Calculated properties

- C5BCl2MnO5 in Fdd2: r2SCAN+rVV10 cell volume V 1814 Å³, number of formula units Z 8
- Y2Hf2Rh3 in R-3m: DFT-PBEsol cell volume V (hexagonal axes) 433.9 Å³, number of formula units Z 3
- Co3Mn in Pm-3m: DFT-PBE (remark: doubtful) cell volume V 41.32 Å³, number of formula units Z 1
- PbTiI6 in R3: PBE+D3(BJ) cell volume V (hexagonal axes) 919.5 Å³, number of formula units Z 3, volume per atom 38.31 Å³